First-principles data

compound	symmetry	method	remark	result
RbLiSe	P4/nmm	r2SCAN+rVV10	-	unit cell volume (Z = 2) 155.8 Å³; volume per atom 25.97 Å³
rhombohedral LaGaO3	R-3c	PET-OMat-S (machine-learned potential)	-	unit cell volume (hexagonal axes, 30 atoms) 365.8 Å³
BaYbLuNiO5	Imm2	r²SCAN	doubtful: the pseudopotential, basis or grid may have caused an error	unit cell volume 236.4 Å³; number of formula units Z 2
Cs2RbCuSiTe4	Cm	r²SCAN	-	unit cell volume (Z = 2) 751.5 Å³
Hf<sub>2</sub>NiO<sub>5</sub>	P2<sub>1</sub>/c, monoclinic	r2SCAN+U	-	unit cell volume (Z = 8) 752.0 Å³
Co<sub>2</sub>CuTe	P-3m1, trigonal	r²SCAN	-	unit cell volume (8 atoms) 139.5 Å³
Cd<sub>3</sub>Pb<sub>2</sub>SnTe<sub>6</sub>	P3m1, trigonal	MS-PBEl	-	unit cell volume 367.3 Å³; number of atoms in the cell 12
FeB-type TiSi	Pnma	GGA-PBEsol	-	unit cell volume 116.0 Å³; number of atoms in the cell 8; volume per atom 14.50 Å³
InLa<sub>6</sub>Sn<sub>2</sub>	P-62m, hexagonal	GGA-PBEsol	-	unit cell volume 287.9 Å³; number of atoms in the cell 9
LiGeF3	R3m	r²SCAN	-	unit cell volume (hexagonal axes, 15 atoms) 196.1 Å³
Bi<sub>2</sub>O<sub>6</sub>Pb	P-31m, trigonal	PET-OMat-S (machine-learned potential)	-	unit cell volume (Z = 1) 150.8 Å³; volume per atom 16.76 Å³
Fe<sub>7</sub>Ga<sub>3</sub>	C2/m, monoclinic	r2SCAN+rVV10	-	unit cell volume (Z = 2) 243.3 Å³
Hf<sub>2</sub>N<sub>4</sub>RuTi	P2/m, monoclinic	MACE-MPA-0 (machine-learned potential)	-	unit cell volume 85.72 Å³; number of formula units Z 1
PrMg2Ni8Pd	R-3m	r²SCAN	-	unit cell volume (hexagonal axes, 36 atoms) 499.0 Å³
AuMnNNi<sub>2</sub>	P4/mmm, tetragonal	MACE-MPA-0 (machine-learned potential)	-	unit cell volume (5 atoms) 59.00 Å³
Nb<sub>3</sub>Si<sub>2</sub>	P4/mbm, tetragonal	SevenNet-l3i5 (machine-learned potential)	-	unit cell volume 160.8 Å³; number of formula units Z 2